First-principles data

* Nb4O5 (space group P42/nmc, no. 137), (201) face: BEEF-vdW, on RPBE's structures BEEF-vdW adsorption energy of CO -2.73 eV